DFT results

a-SiO2/largely crystalline HfO2 stack with a dipole layer of 75% Ta/25% Be oxide
functional: r²SCAN with HSE06's opening
remark: a learned potential made the glass
calculated slab bandgap: 4.743 eV

a-SiO2/mostly crystalline HfO2 interface with a layer of Be oxide at a coverage of 3.6×10¹⁴ cations/cm²
functional: r²SCAN with HSE06's opening
remark: a learned potential made the glass; this method failed its lab check
calculated slab bandgap: 5.084 eV